Computed values

According to r2SCAN+D4, LaIO4 (Cc) has a heat of formation of -1.9 eV/atom.